Simulation summary

Task: estimate the DFT (PBEsol) result for Pr2Ni2O3N (Fmmm).
Answer: unit cell volume (32 atoms) 374.5 Å³

Q: What does DFT (PBEsol) give for AlSbO3 (R3m)?
A: The cell volume (hexagonal axes, Z = 3) is 168.4 Å³.

Task: estimate the r²SCAN+rVV10 result for GeTe3 (Pmm2).
Answer: volume of the conventional unit cell (Z = 1) 120.2 Å³

Task: estimate the r²SCAN+SOC result for ZnGeSe (P3m1).
Answer: volume of the unit cell (3 atoms) 58.73 Å³

Task: estimate the r2SCAN meta-GGA result for Co4ZnMgS8 (F-43m).
Answer: unit cell volume 905.0 Å³ and number of formula units Z 4

Task: estimate the DFT (PBEsol) result for ZnAu2CuBa4 (Cm).
Answer: unit-cell volume (Z = 4) 1041 Å³

Task: estimate the r2SCAN meta-GGA result for AlTaTiC (P-3m1).
Answer: unit cell volume 112.6 Å³, number of atoms in the cell 8 and volume per atom 14.07 Å³

Q: What does DFT (PBE) give for WNa2O4 (Fddd)?
A: The volume of the unit cell (Z = 8) is 898.2 Å³.

Task: estimate the SevenNet-l3i5 (machine-learned potential) result for Y2Re3NiSi4 (P-4m2).
Answer: unit cell volume 168.6 Å³ and number of atoms in the cell 10

Task: estimate the r2SCAN meta-GGA result for AuSr (Cmcm).
Answer: volume of the conventional unit cell (Z = 4) 235.7 Å³

Task: estimate the DFT (PBEsol) result for Co2IrRu3Nb2 (Pmm2).
Answer: unit-cell volume (Z = 1) 107.8 Å³ and volume per atom 13.48 Å³

Q: What does r2SCAN meta-GGA give for GaIn4IrY (P4/mmm)?
A: The unit cell volume is 154.5 Å³, the number of atoms in the cell is 7 and the volume per atom is 22.07 Å³.